Computed values

| formula | space group | functional | result |
|---|---|---|---|
| Y4Al2O | I4/mmm | phonons alone in r²SCAN, at 300 K | conduction-electron mean free path at 300 K calculated with r2SCAN plus any correction for spin-orbit interaction 6.5 nm; ρ<sub>ph</sub>(300 K) from r2SCAN with any SOC correction 112.04 μΩ·cm |
| rhombohedral IrO<sub>3</sub> | R-3c, no. 167 | the Boltzmann equation for a metal (on r²SCAN's electron-phonon coupling, with PBEsol's spin-orbit correction) | conduction-electron mean free path at 300 K calculated with r2SCAN plus any correction for spin-orbit interaction 5.5 nm; intrinsic (phonon-limited) resistivity ρ at 300 K 52.21 μΩ·cm; r2SCAN square-wire resistivity ρ (w = 8 nm, T = 300 K, any SOC correction included) 55.7 μΩ·cm; τ<sub>Drude</sub> (300 K, r2SCAN, SOC-corrected where applicable) 15.7 fs; r2SCAN electrical resistivity anisotropy ratio (max/min, including any SOC correction) 1.88; r2SCAN electron-phonon resistivity at 300 K in the lowest-resistivity direction, including any SOC correction 35.95 μΩ·cm |